compound  symmetry  system  method  remark  result
Pnma YCuS2(100) on F-43m InP(110)  -  -  r²SCAN+rVV10  -  work of separation 0.48 J/m²; shortest distance across 2.17 Å; interface dipole -0.21 eV
KCrC4H4O10  C2/m  Cr_i^× defect, 40-atom supercell  DFT-r2SCAN  -  calculated widest gap near the Fermi level 1.080 eV; calculated gap between filled and empty levels 1.080 eV
Sc2NiAs2  P6_3/mmc  -  DFT-r2SCAN  -  field gradient Vzz (Sc) -0.10 ×10²¹ V/m²; field gradient's asymmetry (Sc) 0.00; quadrupole coupling size (Sc) 0.512 MHz; highest NQR line (Sc) 0.110 MHz; field gradient Vzz (Ni) 1.62 ×10²¹ V/m²; field gradient's asymmetry (Ni) 0.00
Ti2AlC(0001) (P6_3/mmc)/BAs(110) (F-43m)  -  -  r²SCAN+rVV10  this method failed a lab check: work of separation  work of separation 3.71 J/m²
FeTaTe3  P2_1/m  -  r²SCAN+rVV10  -  exfoliation energy 20.5 meV/Å²; exfoliation energy 79 meV/atom; layer ionisation energy 4.70 eV; layer electron affinity 4.64 eV
CsTlRuCl6  P312  -  r²SCAN+rVV10  -  energy above hull 113 meV/atom; cohesive energy 3.20 eV/atom; density 3.71 g/cm³; formation energy with spin-orbit coupling -1.218 eV/atom
SrAuGa4  Cmcm  -  DFT-r2SCAN  -  states at the Fermi level per eV per atom of its element (Sr 4d) 0.21; states at the Fermi level per eV per atom of its element (Au 5d) 0.066; states at the Fermi level per eV per atom of its element (Ga 4s) 0.064; states at the Fermi level per eV per atom of its element (Ga 4p) 0.21
La2Si2O7(011) (P2_1/c) grown on WO3(001) (P4/nmm)  -  -  r²SCAN+rVV10 with HSE06 band edges  -  valence offset (film less substrate) 1.04 eV; conduction offset (film less substrate) 6.33 eV
SrCoN  P4_2/mmc  -  DFT-r2SCAN  -  volume 16.9 Å³/atom
Ti2Ni9Ir  C2/m  -  DFT-r2SCAN  -  calculated band gap with spin-orbit coupling 0.00 eV
PrTbYb2S6  P21/m  at 300 K  r²SCAN+rVV10  -  frequency below which heat is carried (50%) 44 cm-1; frequency below which heat is carried (90%) 98 cm-1
lanthanum yttrium oxide  P2_1/m  same cell size and shape as LaScO3  HSE12s  -  calculated smallest direct gap 4.970 eV